DFT results

| compound | symmetry | case | theory | frequency at 50% cumulative lattice thermal conductivity for 100 nm grains [cm^-1] | frequency at 90% cumulative lattice thermal conductivity for 100 nm grains [cm^-1] |
|---|---|---|---|---|---|
| Rh1 Sn1 Ti1 | Cm, #8 | 300 K | DFT-r2SCAN | 74 | 165 |